formula	symmetry	theory	result
EuMgBi2	Fmmm	PBEsol	volume of the conventional unit cell (32 atoms) 918.8 Å³; volume per atom 28.71 Å³
Ta3W	Pm-3n	EAM (force field)	cell volume V 147.1 Å³; number of atoms in the cell 8
WMnP2	P6_3/mmc	r²SCAN	conventional cell volume (Z = 2) 111.7 Å³
Ni6O7	P-1	r²SCAN+U	cell volume V (26 atoms) 248.0 Å³
InGa2Se3	C2/m	optPBE-vdW	conventional cell volume (24 atoms) 669.8 Å³; volume per atom 27.91 Å³
BaSr5Mg2Ag4	I4/mmm	HISS	unit cell volume 819.9 Å³; number of atoms in the cell 24
Rb2H2Se	C2/c	LDA	cell volume 468.1 Å³; number of formula units Z 4
NaAgZnCdIn2S6	Pm	PET-MAD-S 1.6 (machine-learned potential)	unit cell volume (12 atoms) 293.6 Å³
BiPtTiO6	Pna2_1	r²SCAN+rVV10	unit cell volume (36 atoms) 426.6 Å³
CoTe	I4/m	SevenNet-l3i5 (machine-learned potential)	cell volume 307.8 Å³; number of atoms in the cell 16; volume per atom 19.24 Å³
CaCuAlSb2	P3m1	PBEsol	unit-cell volume 126.8 Å³; number of atoms in the cell 5
Ni3WB4	Cm	r²SCAN	unit cell volume (Z = 2) 139.7 Å³
TaRh2	Cmcm	MS-B86bl	conventional cell volume (Z = 4) 178.9 Å³; volume per atom 14.91 Å³
AgBS2O8	P4/ncc	r²SCAN	conventional cell volume (Z = 4) 550.1 Å³
Hf2TiZr6Ag3	Cmmm	PBEsol	cell volume 485.2 Å³; number of formula units Z 2
Cd4HgSe5	P3m1	PET-MAD-S 1.6 (machine-learned potential)	cell volume V 580.8 Å³; number of formula units Z 2
rock-salt LuSe	Fm-3m	HSE06	unit cell volume (8 atoms) 177.6 Å³; volume per atom 22.20 Å³
Ge2Si3C2	R3m	PET-OMat-S (machine-learned potential)	unit-cell volume (hexagonal axes, 42 atoms) 639.2 Å³
Rb2TiI6	P-3m1	r²SCAN+rVV10	unit cell volume (Z = 1) 356.4 Å³
CuO	P42/mmc	MACE-MPA-0 (machine-learned potential)	cell volume V (4 atoms) 44.76 Å³
Ta2Nb3	Fmmm	PBEsol	unit-cell volume 351.9 Å³; number of atoms in the cell 20; volume per atom 17.60 Å³
Hf2PdN	Cmcm	BEEF-vdW	cell volume V (16 atoms) 243.7 Å³; volume per atom 15.23 Å³
two-layer pseudowollastonite (CaSiO3)	C2/c	r²SCAN+rVV10	unit cell volume 781.8 Å³; number of formula units Z 12; volume per atom 13.03 Å³
NiPtSn2	P-3m1	r²SCAN	unit-cell volume (Z = 1) 74.48 Å³; volume per atom 18.62 Å³
Na2CuPS4	I-4	PBEsol	unit-cell volume (16 atoms) 327.3 Å³
2H-LiNbS2	-	PBEsol	unit-cell volume (Z = 2) 122.8 Å³
KLiCdSe2	P3m1	r²SCAN+rVV10	volume of the conventional unit cell (Z = 1) 128.6 Å³
Fr2SnCl4	I4/mmm	rMS-RPBEl	unit cell volume 599.3 Å³; number of atoms in the cell 14; volume per atom 42.81 Å³
AgCu2Al	I4/mmm	EAM (force field)	volume of the conventional unit cell 118.0 Å³; number of formula units Z 2
Ca2BiAsO6	Cmc2_1	OFR2	volume of the conventional unit cell 579.6 Å³; number of atoms in the cell 40; volume per atom 14.49 Å³
MoWGe2	P2_1	PET-OMAD-S (machine-learned potential)	volume of the conventional unit cell 121.2 Å³; number of formula units Z 2
Li2BiNbS6	R-3	PET-OMat-S (machine-learned potential)	unit cell volume (hexagonal axes) 645.7 Å³; number of atoms in the cell 30